r2SCAN meta-GGA run on Ba8Ge2Si (space group C2/m, No. 12) finished: NN Ba–Ge separation = 3.33 Å, NN Ba–Si separation = 3.40 Å
r2SCAN meta-GGA run on CaO3 (space group Aea2) finished: NN O–O separation = 1.45 Å, NN Ca–O separation = 2.36 Å
r²SCAN+U run on Ag2FeAlO4 (space group P-3m1, No. 164) finished: NN Al–O separation = 1.95 Å, NN Fe–O separation = 2.01 Å, NN Ag–O separation = 2.09 Å
r2SCAN meta-GGA run on CeHf3O8 (space group P1) finished: NN Hf–O separation = 2.02 Å, NN Ce–O separation = 2.16 Å
r²SCAN+rVV10 run on NbTe3 (space group P21/m, No. 11) finished: NN Te–Te separation = 2.78 Å, NN Nb–Te separation = 2.84 Å
r2SCAN meta-GGA run on Rb2Tl2ZnF6 (space group C2/m) finished: NN Zn–F separation = 2.01 Å, NN Tl–F separation = 2.54 Å, NN Rb–F separation = 2.73 Å
r²SCAN+rVV10 run on KGaSe3 (space group P1, No. 1) finished: NN Se–Se separation = 2.38 Å, NN Ga–Se separation = 2.39 Å, NN K–Se separation = 3.30 Å
r2SCAN meta-GGA run on VCrIrPt (space group Pmmm, No. 47) finished: NN Cr–Pt separation = 2.67 Å, NN V–Ir separation = 2.67 Å
r2SCAN meta-GGA run on Pb3V2O8 (space group R-3m, No. 166) finished: NN V–O separation = 1.69 Å, NN Pb–O separation = 2.40 Å
r2SCAN meta-GGA run on Ba2Zn3Ge (space group Fmmm, No. 69) finished: NN Zn–Ge separation = 2.52 Å, NN Ba–Zn separation = 3.46 Å
r²SCAN+rVV10 run on CaHfSb2 (space group R3m, No. 160) finished: NN Hf–Sb separation = 2.90 Å, NN Ca–Sb separation = 3.15 Å
r2SCAN meta-GGA run on KGd(BH4)4 (space group P21/c) finished: NN B–H separation = 1.20 Å, NN Gd–H separation = 2.28 Å, NN K–H separation = 2.66 Å
r²SCAN+rVV10 run on La5P4F (space group I4, No. 79) finished: NN La–F separation = 2.49 Å, NN La–P separation = 2.92 Å
r2SCAN meta-GGA run on YRhAl11 (space group C2/m) finished: NN Al–Al separation = 2.58 Å, NN Rh–Al separation = 2.58 Å, NN Y–Al separation = 3.25 Å
r²SCAN+U run on BaV3O8 (space group P21/m, No. 11) finished: NN V–O separation = 1.63 Å, NN Ba–O separation = 2.65 Å
r²SCAN+rVV10 run on Pb3O2(CO3) (space group Pnma, No. 62) finished: NN C–O separation = 1.28 Å, NN Pb–O separation = 2.21 Å
r2SCAN meta-GGA run on CsPo2O6 (space group Fd-3m, No. 227) finished: NN Po–O separation = 2.08 Å, NN Cs–O separation = 3.33 Å
r²SCAN+rVV10 run on ZnBeTe2 (space group Pmn21) finished: NN Be–Te separation = 2.43 Å, NN Zn–Te separation = 2.60 Å
r²SCAN+rVV10 run on La5S8 (space group I-4, No. 82) finished: NN La–S separation = 2.88 Å
r2SCAN meta-GGA run on Fe2Co (space group Cmmm) finished: NN Fe–Fe separation = 2.44 Å, NN Fe–Co separation = 2.45 Å
r2SCAN meta-GGA run on MgPt5Si (space group P4/mmm, No. 123) finished: NN Pt–Si separation = 2.44 Å, NN Mg–Pt separation = 2.77 Å
r²SCAN+rVV10 run on HgV4Te8 (space group F-43m, No. 216) finished: NN V–Te separation = 2.68 Å, NN Hg–Te separation = 2.73 Å
r2SCAN meta-GGA run on Sr3P3N7 (space group P2/c, No. 13) finished: NN P–N separation = 1.59 Å, NN Sr–N separation = 2.50 Å
r2SCAN meta-GGA run on TbHP4O12 (space group P21/c, No. 14) finished: NN H–O separation = 1.01 Å, NN P–O separation = 1.48 Å, NN Tb–O separation = 2.27 Å
r²SCAN+U+rVV10 run on NaMnCl5 (space group C2/c, No. 15) finished: NN Mn–Cl separation = 2.26 Å, NN Na–Cl separation = 2.81 Å
r2SCAN meta-GGA run on CaCl3F12 (space group R3c, No. 161) finished: NN Cl–F separation = 1.68 Å, NN Ca–F separation = 2.25 Å
r²SCAN+rVV10 run on ZrTa2Te6 (space group C2/m, No. 12) finished: NN Ta–Te separation = 2.78 Å, NN Zr–Te separation = 2.87 Å
r2SCAN meta-GGA run on Mn2Co2RhPtAl2 (space group P-4m2, No. 115) finished: NN Co–Al separation = 2.54 Å, NN Mn–Co separation = 2.54 Å, NN Rh–Al separation = 2.54 Å, NN Mn–Pt separation = 2.57 Å
r²SCAN+U+rVV10 run on CsRbCoBr4 (space group P21/m, No. 11) finished: NN Co–Br separation = 2.40 Å, NN Rb–Br separation = 3.40 Å, NN Cs–Br separation = 3.60 Å
r2SCAN meta-GGA run on MgRu5Ga6 (space group Immm, No. 71) finished: NN Ru–Ga separation = 2.53 Å, NN Mg–Ga separation = 2.74 Å
r²SCAN+rVV10 run on CsYBe2Cl8 (space group R-3, No. 148) finished: NN Be–Cl separation = 1.93 Å, NN Y–Cl separation = 2.65 Å, NN Cs–Cl separation = 3.59 Å
r2SCAN meta-GGA run on Mg2TaPt9 (space group P4/mmm) finished: NN Mg–Pt separation = 2.75 Å, NN Pt–Pt separation = 2.76 Å, NN Ta–Pt separation = 2.76 Å